Computed values

r2SCAN meta-GGA run on hexagonal Sr2Cu6P3 in No. 189 finished: D(E_F) = 0.19 per eV per atom
r2SCAN meta-GGA run on orthorhombic RuSi (ruthenium monosilicide) in No. 71 finished: principal EFG component V_zz at the Ru site = -9.75 ×10²¹ V/m², asymmetry parameter of the electric field gradient at Ru = 0.52, abs(C_Q) for Ru = 108 MHz, highest ν_NQR(Ru) = 31.0 MHz, principal EFG component V_zz at the Si site = -4.69 ×10²¹ V/m², asymmetry parameter of the electric field gradient at Si = 0.21
r2SCAN meta-GGA run on orthorhombic Pd3Sn2As in No. 36 finished: interband ε_2 at 3 eV = 14, interband ε_2 at 5 eV = 6.9
r2SCAN meta-GGA run on tetragonal Sc2PdGa2 in No. 127 finished: Sc 3d partial density of states at the Fermi level per eV per Sc atom = 0.92, Pd 4d partial density of states at the Fermi level per eV per Pd atom = 0.16, Ga 4s partial density of states at the Fermi level per eV per Ga atom = 0.019, Ga 4p partial density of states at the Fermi level per eV per Ga atom = 0.25
r2SCAN meta-GGA run on NiCu in I41/amd finished: total magnetic moment per atom = 0.2 Bohr magnetons per atom
r2SCAN meta-GGA run on tetragonal La2HfPt4Si3 in No. 115 finished: worst-axis ρ_0λ = 42.3 ×10⁻¹⁶ Ω m²
PET-MAD-S 1.6 (machine-learned potential) run on Ta3In in P4/mmm, +2.4% biaxial strain in the (100) plane finished: average volume per atom = 19 Å3/atom
r2SCAN meta-GGA run on ThZn2 in P6/mmm finished: 11 component of the elastic stiffness tensor in Voigt notation = 156 GPa, 12 component of the elastic stiffness tensor in Voigt notation = 51.1 GPa, 13 component of the elastic stiffness tensor in Voigt notation = 66.7 GPa, 33 component of the elastic stiffness tensor in Voigt notation = 79.4 GPa, 44 component of the elastic stiffness tensor in Voigt notation = 29.7 GPa
r²SCAN+SOC run on tetragonal Ca2Y6Ga3Si in No. 107 finished: formation energy from the elements = -0.4 eV/atom
HSE06 hybrid DFT run on tetragonal Pd5HgP in No. 123, neutral vacancy on the Hg sublattice, 28-atom supercell finished: electronic DOS in a window of about ±0.4 eV centered on the Fermi energy = 0.325 states/eV per atom
r2SCAN meta-GGA run on tetragonal SmZn2Al2 in No. 139, (101) face, a half-occupied layer of Sm termination above Al finished: surface formation energy = 1.5 J/m2
HSE06 hybrid DFT run on orthorhombic SrCuScSe2S in No. 63, H interstitial defect finished: (+1/−1) transition level above the valence band = 1.19 eV, (+1/−1) transition level below the conduction band = 0.43 eV
r2SCAN meta-GGA run on In4N2PSb in P3m1, -3% biaxial strain in the (0001) plane, other dimensions held (remark: without LO-TO splitting) finished: highest-frequency Γ mode without LO–TO splitting = 526 cm-1
r²SCAN+U run on orthorhombic FrNiCoF6 in No. 74 finished: highest lattice vibrational frequency = 595 cm-1, maximum ω_LO(Γ) = 579 cm-1, ⟨ω_ph⟩ = 249 cm-1, T_D derived from the average phonon frequency = 478 K, largest phonon band gap = 10 cm-1, vibrational zero-point energy = 46.4 meV/atom
r2SCAN meta-GGA run on Eu3B2S6 in C2/c finished: E_hull = 0.0 meV/atom, cohesive energy = 4.92 eV/atom, mass density = 4.56 g/cm3
HSE06+D3 run on trigonal ZrP2O6H2 in No. 164 finished: m_e* = 1.02 m_e